Simulation summary

When Ag3(AsO4)2 [#2] is calculated with r²SCAN, the plasma frequency is 1.37 eV, the rms Fermi velocity is 2.54 ×10⁵ m/s, the resistivity times mean free path is 70.5 ×10⁻¹⁶ Ω m², the lowest plasma frequency is 0.61 eV, the highest plasma frequency is 1.91 eV and the resistivity times mean free path along best axis is 40.0 ×10⁻¹⁶ Ω m².
We ran AFQMC on cohesion (with the RPA's size correction) on K2NaSb [Cmcm] and found that its cohesive energy by AFQMC is 1.89 eV per atom and its share of the cohesive energy that comes from correlation is 51 %.
When SrIr3Ga4 [#123] is calculated with r²SCAN, the absorption of a small sphere in water (400 to 700 nm) is 17 μm²/μm³ and the absorption of a small sphere in water (700 to 1350 nm) is 5.8 μm²/μm³.
We ran r2SCAN+rVV10 on TiSn3Sb5 [P-43n] and found that its volume is 27.3 Å³/atom.
We ran r²SCAN on Rh3Pt2Cu [C2/m] and found that its formation energy is -0.02 eV/atom.
We ran GGA-PBEsol on the Ti2PtNi2 (100) surface [#127] (film thickness 10.1 Å) and found that its density of states within about 0.2 eV of the Fermi level is 0.728 states/eV per atom.
We ran HSE on Sn6SiO8 [#186] and found that its calculated band gap is 2.54 eV.
We ran r²SCAN on Zn4Ga [#12] (remark: metallic, and in good metals electrons carry most of the heat) and found that its bulk over shear modulus is 2.93, its longitudinal sound speed is 3.84 km/s, its transverse sound speed is 1.86 km/s, its mean sound speed is 2.09 km/s, its Debye temperature is 250 K and its minimum lattice thermal conductivity is 0.68 W/(m K).